compound  case  method  remark  result
a-Ta₂O₅  molybdenum atom occupying a tantalum site (Mo_Ta)  HSE  this method failed its lab check; a learned potential made the glass  CTL standard deviation across sites, (+1/0), relative to E_VBM 0.35 eV; CTL standard deviation across sites, (0/-1), relative to E_VBM 0.34 eV; CTL standard deviation across sites, (-1/-2), relative to E_VBM 0.29 eV
amorphous Al2SiO5  F on O's site  HSE  this method failed its lab check; a learned potential made the glass; HSE06 spreads holes too much in silica; the carrier often lies away from the defect  CTL standard deviation across sites, (+1/0), relative to E_VBM 0.42 eV
a-Nb₂O₅  interstitial hydrogen (Hᵢ)  HSE  this method failed its lab check; a learned potential made the glass; the carrier often lies away from the defect  CTL standard deviation across sites, (+1/0), relative to E_VBM 0.18 eV
a-Al₂MgO₄  fluorine atom occupying an oxygen site (F_O)  HSE  this method failed its lab check; a learned potential made the glass  CTL standard deviation across sites, (0/-1), relative to E_VBM 0.22 eV
a-In₂O₃  palladium atom occupying an indium site (Pd_In)  HSE  this method failed its lab check; a learned potential made the glass; often metastable  CTL standard deviation across sites, (-1/-2), relative to E_VBM 0.32 eV
a-ZrO₂  carbon atom occupying a zirconium site (C_Zr)  HSE  this method failed its lab check; a learned potential made the glass; the carrier often lies away from the defect  CTL standard deviation across sites, (+1/0), relative to E_VBM 0.26 eV; CTL standard deviation across sites, (0/-1), relative to E_VBM 0.26 eV; CTL standard deviation across sites, (-1/-2), relative to E_VBM 0.26 eV
a-ZrSiO₄  carbon atom occupying a silicon site (C_Si)  HSE  this method failed its lab check; a learned potential made the glass; the carrier often lies away from the defect  CTL standard deviation across sites, (+1/0), relative to E_VBM 0.23 eV; CTL standard deviation across sites, (0/-1), relative to E_VBM 0.20 eV; CTL standard deviation across sites, (-1/-2), relative to E_VBM 0.83 eV
amorphous AlN  interstitial Al  HSE  this method failed its lab check in oxides; a learned potential made the glass  CTL standard deviation across sites, (+3/+2), relative to E_VBM 0.67 eV; CTL standard deviation across sites, (+2/+1), relative to E_VBM 0.77 eV
a-Al₂HfO₅  fluorine atom occupying an oxygen site (F_O)  HSE  this method failed its lab check; a learned potential made the glass  CTL standard deviation across sites, (0/-1), relative to E_VBM 0.60 eV
a-Al₂O₃  yttrium atom occupying an aluminum site (Y_Al)  HSE  this method failed its lab check; a learned potential made the glass  CTL standard deviation across sites, (+1/0), relative to E_VBM 0.37 eV
amorphous SrTiO3  interstitial Ag  HSE  this method failed its lab check; a learned potential made the glass  CTL standard deviation across sites, (+2/+1), relative to E_VBM 0.27 eV; CTL standard deviation across sites, (+1/0), relative to E_VBM 0.24 eV; CTL standard deviation across sites, (0/-1), relative to E_VBM 0.33 eV; CTL standard deviation across sites, (+1/-1), relative to E_VBM 0.22 eV
a-Si₂N₂O  selenium atom occupying a nitrogen site (Se_N)  HSE  this method failed its lab check in oxides; a learned potential made the glass  CTL standard deviation across sites, (+1/0), relative to E_VBM 0.63 eV; CTL standard deviation across sites, (0/-1), relative to E_VBM 1.19 eV; CTL standard deviation across sites, (+1/-1), relative to E_VBM 0.87 eV